Computed values

compound & symmetry & system & method & remark & electron effective mass m* [m0] & expt. \\
\hline
stishovite (SiO2) & P42/mnm & -3.6% uniaxial strain along [110] & AM05 & - & 0.52 & SiO2 (amorphous): electron mass = 0.5 m_e (film, tunnelling effective mass, thermally grown thin oxide, Fowler-Nordheim tunnelling) \\
HgSi$_2$O$_4$ & F$\bar{4}$3m & - & r2SCAN & - & 0.73 & - \\
GaAl$_2$As$_2$Sb & I$\bar{4}$m2 & - & LDA & doubtful & 0.08 & - \\
Cd2ZrTiO4S2 & I4mm & - & LDA & - & 0.33 & - \\
TlInBr$_2$ & Pmmn & - & r2SCAN & - & 0.28 & - \\
InSnSbO6 & P312 & - & r2SCAN & - & 0.20 & - \\
hexagonal Li$_3$P & P6$_3$/mmc & (11$\bar{2}$0) in-plane biaxial strain of -1% & PBEsol & - & 0.28 & - \\
ferroelectric NaNO$_2$ & - & (010) in-plane biaxial strain of +1% & LDA & - & 2.60 & - \\
ZnSiSbAs & Cc & - & r2SCAN & - & 0.22 & - \\
cubic CdTe & - & (001) in-plane biaxial strain of +1% & PBE+SOC & - & 0.05 & unstrained CdTe (F-43m): electron mass = 0.1 m_e (298 K) \\
alpha-Ge$_3$N$_4$ & - & (0001) in-plane biaxial strain of -1% & LDA & - & 0.28 & - \\
CaZn2P2 & P-3m1 & - & r2SCAN & - & 0.34 & - \\
rock-salt BaSe & Fm$\bar{3}$m & - & PBEsol+SOC & - & 0.38 & - \\
Ga$_3$AlP$_3$As & R3m & (11$\bar{2}$0) in-plane biaxial strain of -1.5% & PBEsol & - & 0.39 & - \\
In$_4$GeSiS$_4$ & P$\bar{3}$m1 & - & r2SCAN & - & 0.31 & - \\
Si$_2$HI & P3m1 & - & r2SCAN+rVV10 & - & 0.33 & - \\